Calculations on ScAgSe2 (P-3m1) with PBE0 yield a theoretical minimum direct band gap of 2.661 eV.

Calculations on wurtzite cadmium monosulfide (+1.5% shear strain between [0001] and [1-100]) with hybrid DFT (HSE06) yield a theoretical minimum direct band gap of 1.981 eV. As measured, unstrained CdS (P63mc) has a band gap of 2.4 eV (295 K).

Calculations on ordered Zr0.5Ti0.5S2 (P-3m1, no. 164) (-2.25% biaxial strain in the (0001) plane) with HSE06+D3(BJ) yield a theoretical minimum direct band gap of 1.273 eV.

Calculations on Ag2HgGeSOTe2 (P1, no. 1) (-1% biaxial strain in the (001) plane) with hybrid DFT (HSE06) yield a theoretical minimum direct band gap of 0.302 eV.

With DFT (r2SCAN), we obtain for BeCuGaSe3 (Cc, no. 9) a theoretical minimum direct band gap of 1.324 eV.

With hybrid DFT (HSE06), we obtain for LiYTe2 (P-3m1, no. 164) a theoretical minimum direct band gap of 2.507 eV.

With DFT (r2SCAN), we obtain for gallium orthoniobate (I-4, no. 82) (+2% uniaxial strain along [110], other dimensions held) a theoretical minimum direct band gap of 5.576 eV.

With DD-r2SCANH, we obtain for Li3MoO3F3 (R3, no. 146) a theoretical minimum direct band gap of 7.698 eV.